At the r2SCAN+rVV10 level, Au₂Ba₃Bi₂Ca (Pn3̄m, #224) (non-spin-polarized) shows a modulus of rigidity (G) of 18 GPa and a Young's modulus E of 46 GPa.

According to DFT-r2SCAN, Co₂Mn₂N (P4/mmm, #123) has a modulus of rigidity (G) of 97 GPa and a Young's modulus E of 246 GPa.